{"formula": "orthorhombic BaSc₂Te₄", "sg": "#62", "xc": "r²SCAN+rVV10", "calculated energy gap [eV]": 0.66}
{"formula": "triclinic Pb₆B₁₀O₂₁", "sg": "#2", "case": "Ge_{B} defect, crystallographic site 2i, (x, y, z) = (0.44, 0.57, 0.8)", "xc": "r²SCAN with HSE06 band edges", "E(+/-) - E_VBM [eV]": 2.37, "E_CBM - E(+/-) [eV]": 1.99, "E(-/2-) - E_VBM [eV]": 4.12, "E_CBM - E(-/2-) [eV]": 0.24, "E(2-/3-) - E_VBM [eV]": 4.33, "E_CBM - E(2-/3-) [eV]": 0.03}